Computed values

According to r2SCAN+rVV10, Cs<sub>3</sub>Ta<sub>2</sub>OCl<sub>10</sub> (I4/mmm, #139) has a unit cell volume of 969.3 Å³, a number of atoms in the cell of 32 and a volume per atom of 30.29 Å³.
According to PBEsol, ZrIn2 (I41/amd) has a unit cell volume (Z = 8) of 517.4 Å³.
At the r2SCAN+rVV10 level, Cs2GdTmS4 (P-3m1) shows a unit cell volume of 227.2 Å³, a number of atoms in the cell of 8 and a volume per atom of 28.40 Å³.
According to r²SCAN, CaBe2Ge2-type GdIr<sub>2</sub>Si<sub>2</sub> has a unit cell volume of 167.3 Å³, a number of atoms in the cell of 10 and a volume per atom of 16.73 Å³.
According to EAM (force field), CuAl2 (Cmcm) has a unit cell volume of 183.2 Å³ and a number of formula units Z of 4.
At the r²SCAN level, Pt<sub>3</sub>Zn<sub>10</sub> (Cm, #8) shows a unit cell volume of 744.6 Å³ and a number of atoms in the cell of 52.
At the r2SCAN+U+rVV10 level, Mg4Co8Si16O39(OCN)F9 (P1) shows a unit cell volume (79 atoms) of 925.9 Å³ and a volume per atom of 11.72 Å³.
At the PBEsol level, MnCr<sub>3</sub>Pt<sub>12</sub> (Im-3m, #229) shows a unit cell volume of 461.8 Å³ and a number of atoms in the cell of 32.